{"compound": "monoclinic Nb₃Te₄", "space_group": "C2/m, monoclinic", "method": "r²SCAN", "remark": "metallic, and in good metals electrons carry most of the heat", "bulk modulus divided by modulus of rigidity": 1.60, "longitudinal elastic wave velocity (vl) [km s⁻¹]": 4.10, "shear sound velocity [km s⁻¹]": 2.39, "average sound velocity [km s⁻¹]": 2.65, "Debye temperature θD [K]": 271, "κL,min [W/(m K)]": 0.58}
{"compound": "trigonal Ta₂Ni₄O₉", "space_group": "P3̄c1, trigonal", "method": "r²SCAN+U", "bulk modulus divided by modulus of rigidity": 2.49, "longitudinal elastic wave velocity (vl) [km s⁻¹]": 6.17, "shear sound velocity [km s⁻¹]": 3.16, "average sound velocity [km s⁻¹]": 3.54, "Debye temperature θD [K]": 480, "κL,min [W/(m K)]": 1.4}
{"compound": "monoclinic PaLi₃Se₄", "space_group": "P2/c, monoclinic", "method": "r²SCAN", "bulk modulus divided by modulus of rigidity": 1.89, "longitudinal elastic wave velocity (vl) [km s⁻¹]": 3.34, "shear sound velocity [km s⁻¹]": 1.86, "average sound velocity [km s⁻¹]": 2.07, "Debye temperature θD [K]": 219, "κL,min [W/(m K)]": 0.50}
{"compound": "rhombohedral Co₃La₈", "space_group": "R3̄, rhombohedral", "method": "r²SCAN", "remark": "metallic, and in good metals electrons carry most of the heat", "bulk modulus divided by modulus of rigidity": 4.12, "longitudinal elastic wave velocity (vl) [km s⁻¹]": 2.32, "shear sound velocity [km s⁻¹]": 0.99, "average sound velocity [km s⁻¹]": 1.12, "Debye temperature θD [K]": 107, "κL,min [W/(m K)]": 0.25}